Simulation summary

formula & symmetry & functional & result \\
\hline
LiFePb2O6 & I4/m & MACE-MPA-0 (machine-learned potential) & unit-cell volume (Z = 2) 238.7 Å³ \\
In2Al3P2As3 & C2 & r2SCAN & unit-cell volume 476.7 Å³; number of atoms in the cell 20; volume per atom 23.83 Å³ \\
rocksalt potassium chloride & Fm-3m & PET-OMAD-S (machine-learned potential) & unit-cell volume (8 atoms) 243.2 Å³ \\
Pd3W & I4/mmm & EAM (force field) & unit-cell volume (Z = 2) 125.9 Å³; volume per atom 15.73 Å³ \\